DFT results

When Ge$_4$Te$_2$SeS in Fmm2, No. 42 is calculated with r2SCAN+rVV10, the sunlight absorbed by an opaque piece is 38 %, the daylight through a 10 nm film is 11 %, the width of hyperbolic range is 0.00 eV and the mean interband ε2 from 800 to 2500 nm is 25.

We ran r2SCAN meta-GGA on La2Pd2SbAs in P-6m2 and found that its sunlight absorbed by an opaque piece is 53 %, its daylight through a 10 nm film is 30 %, its width of hyperbolic range is 0.00 eV and its mean interband ε2 from 800 to 2500 nm is 8.7.

When Y$_4$Ge$_3$ in I$\bar{4}$3d, No. 220 is calculated with r2SCAN meta-GGA, the sunlight absorbed by an opaque piece is 51 %, the daylight through a 10 nm film is 30 % and the mean interband ε2 from 800 to 2500 nm is 24.

We ran r2SCAN meta-GGA on ZrRhZnAl in F-43m and found that its sunlight absorbed by an opaque piece is 46 %, its daylight through a 10 nm film is 25 % and its mean interband ε2 from 800 to 2500 nm is 21.

We ran r2SCAN meta-GGA on BaScIn in P4/nmm and found that its sunlight absorbed by an opaque piece is 52 %, its daylight through a 10 nm film is 34 %, its width of hyperbolic range is 0.00 eV and its mean interband ε2 from 800 to 2500 nm is 22.

We ran r2SCAN+rVV10 on Bi$_2$In$_2$Ba in P6$_3$/mmc, No. 194 and found that its sunlight absorbed by an opaque piece is 54 %, its daylight through a 10 nm film is 20 %, its width of hyperbolic range is 0.00 eV and its mean interband ε2 from 800 to 2500 nm is 5.9.

When AuSrAs in P6$_3$/mmc, No. 194 is calculated with r2SCAN meta-GGA, the sunlight absorbed by an opaque piece is 60 %, the daylight through a 10 nm film is 24 %, the width of hyperbolic range is 0.00 eV and the mean interband ε2 from 800 to 2500 nm is 8.8.

When LaAsSe in Pnma, No. 62 is calculated with r2SCAN+rVV10, the sunlight absorbed by an opaque piece is 63 %, the daylight through a 10 nm film is 42 %, the width of hyperbolic range is 0.00 eV and the mean interband ε2 from 800 to 2500 nm is 7.7.

When Rh2Se3 in R-3c is calculated with r2SCAN meta-GGA, the sunlight absorbed by an opaque piece is 48 %, the daylight through a 10 nm film is 18 %, the width of hyperbolic range is 0.00 eV and the mean interband ε2 from 800 to 2500 nm is 18.

We ran r2SCAN meta-GGA on AlIrO4 in Cmmm and found that its sunlight absorbed by an opaque piece is 70 %, its daylight through a 10 nm film is 60 %, its width of hyperbolic range is 0.00 eV and its mean interband ε2 from 800 to 2500 nm is 10.

When ZnSc$_3$N in Imma, No. 74 is calculated with r2SCAN meta-GGA, the sunlight absorbed by an opaque piece is 53 %, the daylight through a 10 nm film is 27 %, the width of hyperbolic range is 0.00 eV and the mean interband ε2 from 800 to 2500 nm is 21.

We ran r2SCAN meta-GGA on Ag$_8$OF$_6$ in R$\bar{3}$, No. 148 and found that its sunlight absorbed by an opaque piece is 81 %, its daylight through a 10 nm film is 70 %, its width of hyperbolic range is 0.00 eV and its mean interband ε2 from 800 to 2500 nm is 2.2.

When Bi$_4$Te$_5$Se in C2/m, No. 12 is calculated with r2SCAN+rVV10, the sunlight absorbed by an opaque piece is 45 %, the daylight through a 10 nm film is 17 %, the width of hyperbolic range is 0.00 eV and the mean interband ε2 from 800 to 2500 nm is 22.

When Ba2SnBr in C2/m is calculated with r2SCAN+rVV10, the sunlight absorbed by an opaque piece is 66 %, the daylight through a 10 nm film is 45 %, the width of hyperbolic range is 0.00 eV and the mean interband ε2 from 800 to 2500 nm is 8.6.

We ran r2SCAN+rVV10 on Cd$_4$RbAs$_2$P in R$\bar{3}$m, No. 166 and found that its sunlight absorbed by an opaque piece is 65 %, its daylight through a 10 nm film is 50 %, its width of hyperbolic range is 0.00 eV and its mean interband ε2 from 800 to 2500 nm is 2.7.

We ran r2SCAN meta-GGA on Ru$_4$CaGe$_6$ in I$\bar{4}$2m, No. 121 and found that its sunlight absorbed by an opaque piece is 54 %, its daylight through a 10 nm film is 28 %, its width of hyperbolic range is 0.00 eV and its mean interband ε2 from 800 to 2500 nm is 23.